First-principles data

dipotassium hexachlorotungstate (K₂WCl₆) [C2/m] | r2SCAN+U+rVV10 shifted to the HSE06 gap | long-wavelength refractive index: 1.91 | high-frequency relative permittivity: 3.66 | n(589 nm): 2.00 | birefringence Δn at long wavelengths: 0.041 | Δn(589 nm): 0.071 | direct optical absorption onset E_onset at 1 μm⁻¹: 1.53 eV
Sr2TaP2 [P-1] | DFT-r2SCAN | net spin moment: 0.00 Bohr magnetons per atom
K₃AuSn₄ [Pmmn], neutral Au vacancy (V_{Au}), 32-atom cell, chemical potentials of the pure elements | DFT-r2SCAN | defect formation energy: 1.38 eV
Sc₄HfTiO₁₀ [Amm2] | SevenNet-l3i5+D3(BJ) (machine-learned potential) | formation energy from the elements: -3.51 eV atom⁻¹
TiPd3In2 [P4/mmm] | DFT-r2SCAN | ε_1 at 633 nm: -6.0 | imaginary dielectric function ε_2(633 nm): 18
Ca₅Si₂As₆ [Pbam] | DFT-r2SCAN | 11 component of the elastic stiffness tensor in Voigt notation: 87.9 GPa | 12 component of the elastic stiffness tensor in Voigt notation: 45.1 GPa | 13 component of the elastic stiffness tensor in Voigt notation: 21.7 GPa | 22 component of the elastic stiffness tensor in Voigt notation: 80.6 GPa | 23 component of the elastic stiffness tensor in Voigt notation: 25.8 GPa | 33 component of the elastic stiffness tensor in Voigt notation: 119 GPa
Ca₃Cu₃Ga₆Sn₂Si [C2] | DFT-HSE06 | density of states within about 0.4 eV of the Fermi energy: 0.191 states/eV per atom
C₄H₈Br₂CdO₄Pb₂ [P1̄] | r2SCAN+rVV10 | ratio of bulk modulus to shear modulus: 2.37 | longitudinal acoustic velocity: 2.56 km s⁻¹ | v_t: 1.33 km s⁻¹ | mean sound speed: 1.49 km s⁻¹ | T_Debye: 186 K | κ_min: 0.51 W/m-K
Ta₅W₅Mo₂ [C2/m] | DFT-r2SCAN | R at λ = 450 nm: 52 % | R at λ = 550 nm: 53 % | R at λ = 633 nm: 57 % | R at λ = 650 nm: 58 %
ThHfN₂Te [I4̄m2] | HSE06 with spin-orbit coupling where it matters, averaged at 300 K, over all directions | average effective mass of holes with the HSE06 hybrid functional: 0.58 m_e
melt-quenched amorphous SiAsSeS (atomic ratio Si:As:Se:S = 8:39:35:18) | r2SCAN+D3 (remark: a learned potential made the glass) | theoretical electronic gap not counting tail states: 1.856 eV
I4/mcm BaTe2(112) on R3m BaTiO3(11-20) | r2SCAN+rVV10 | W_sep: 0.972 J/m² | shortest nearest-neighbor distance across the interface: 2.49 angstrom | potential step due to the interface dipole: 0.0327 eV
cadmium(II) oxide (CdO) [P6₃/mmc], temperature: 300 | Boltzmann equation in PET-MAD, on a structure that the potential relaxed and DFT didn't | coherence fraction κ_C/κ_L at 300 K (MLIP, BTE): 0.66 % | MLIP-BTE ratio of four-phonon to total scattering for heat-conducting modes at T = 300 K: 11.0 % | phonon mean free path at 50% cumulative lattice thermal conductivity at 300 K (BTE, machine-learning potential): 62.6 nm | κ_lat (a axis, 300 K, MLIP-BTE): 13.64 W/m-K | bb component of the lattice thermal conductivity tensor at 300 K (BTE with MLIP force constants): 13.64 W/m-K | c-axis κ_lat at 300 K from Boltzmann transport with a machine-learned force field: 24.80 W/m-K
KSnP [P3m1] | DFT-PBEsol | softest optical mode frequency at q = 0 (negative if unstable): 92.84 cm⁻¹
(010) Li₅TaO₅ surface [C2/m], Li₅TaO₅-terminated, with Li₅TaO₅ beneath | DFT-r2SCAN | Δz of surface Ta (positive away from the slab center): -0.15 angstrom
gamma-magnesium dihydride [Pbcn] | DD-r2SCANH | smallest vertical gap relative to the band gap E_g, both from DD-r2SCANH: 0.12 eV